| Crystal | Symmetry | Theory | Magnitude of the longitudinal piezoelectric coefficient d33 along c [pC/N] |
|---|---|---|---|
| Al2 Be1 Hf1 N4 | Pc | r2SCAN, for one domain at 0 K | 15.3 |